DFT results

Formula	Symmetry	Case	Functional	Median free path of the heat carriers [nm]	Median group velocity of heat-carrying phonons [km/s]	Median relaxation time of heat-carrying phonons [ps]
In2GeS4	Pnma, no. 62	at 600 K	r2SCAN	12	1.8	7.0
WMoSe2S2	P-3m1	at 600 K	r2SCAN+rVV10	100	2.9	26
CeKSiS4	P21, no. 4	at 600 K	r2SCAN+rVV10	6.7	2.0	2.9
ZnBa2SbAs	P21/m, no. 11	at 300 K	r2SCAN+rVV10	14	1.5	8.9
Sr3ScIrO6	R-3c	at 600 K	r2SCAN	11	3.0	3.4
distrontium rhodate	I41/acd, no. 142	at 300 K	r2SCAN	24	2.8	7.2
HfBa3F10	Cmcm, no. 63	at 300 K	r2SCAN	2.9	1.9	1.8
Cu3AsSe2S2	Fmm2	at 300 K	r2SCAN	89	2.2	34